DFT results

1. Sr2(O2)F2 (C2/m): DFT-r2SCAN theoretical least direct gap 4.84 eV
2. CuSbS2 (Pnma): HSE06+D3 theoretical least direct gap 1.82 eV, density 5.25 g/cm³, energy above competing phases -39 meV/atom; vs measured: smallest direct gap = 1.6 eV (300 K, optical absorption), density = 4.959 g/cm³ (chalcostibite, natural mineral, specific gravity)
3. dolomite-type BaSn(BO3)2: r2SCANh theoretical least direct gap 5.84 eV, theoretical band gap with spin-orbit coupling 5.59 eV, density 4.84 g/cm³, energy above competing phases -24 meV/atom
4. Li4Ni3ScO8 (R-3m): DFT-r2SCAN theoretical least direct gap 0.51 eV
5. Cs2ScInBr6 (Fm-3m): DFT-HSE06 theoretical least direct gap 3.02 eV
6. AuSiAs (R3m): DFT-HSE06 theoretical least direct gap 1.92 eV
7. Rb2Ga2As2O7 (P-3m1): DFT-HSE06 theoretical least direct gap 5.59 eV
8. Cd(NH3)2Br2 (Cmm2): DFT-HSE06 theoretical least direct gap 4.58 eV